Simulation summary

crystal & space group & functional & result \\
\hline
Sc₂ZnAl₃ & P6₃/mmc, No. 194 & r2SCAN & bulk modulus 92 GPa \\
TbCu₄In & F4̄3m, No. 216 & r2SCAN & field gradient Vzz (Tb) 0.00 ×10²¹ V/m²; field gradient Vzz (Cu) -5.49 ×10²¹ V/m²; field gradient's asymmetry (Cu) 0.00; quadrupole coupling size (Cu) 29.2 MHz; highest NQR line (Cu) 14.6 MHz; field gradient Vzz (In) 0.00 ×10²¹ V/m² \\
PdGa₈ & I4/mmm, No. 139 & r2SCAN & reflectance (450 nm) 86 %; reflectance (550 nm) 87 %; reflectance (633 nm) 87 %; reflectance (650 nm) 87 % \\
Ba₂Zn₃Ga & Cm, No. 8 & r2SCAN & elastic constant (C11) 48.8 GPa; elastic constant (C12) 13.6 GPa; elastic constant (C13) 23.7 GPa; elastic constant (C22) 91.8 GPa \\